Simulation summary

LaPdO3 (Pnma) | DFT-r2SCAN | total spin moment: 0.00 μB/formula unit
F6HfPb (Fm-3m) | DFT-HSE06 | total magnetic moment: 0.00 μB per formula unit
Hf3Si3V2 (P6_3/mcm) | DFT-r2SCAN | magnetic moment: 0.00 μB/formula unit
Cl2CuH4O2 (C2/m) | DFT-r2SCAN (remark: not the ground state) | net moment: 1.00 μB/formula unit